formula  symmetry  method  result
Sc$_3$FeSi$_3$  C2/m  DFT-r2SCAN  resistivity–mean free path product along the worst axis 82.5 ×10⁻¹⁶ Ω m²
Ni$_5$Al$_3$  Cmmm  DFT-r2SCAN  mean atomic volume 11.3 Å³ per atom
Nb5Ru6Au  Immm  DFT-r2SCAN  average imaginary part of the interband relative permittivity (800–2500 nm) 42
InAm$_2$NbO$_7$  Imma  DFT-r2SCAN  computed band gap E$_g$ 0.34 eV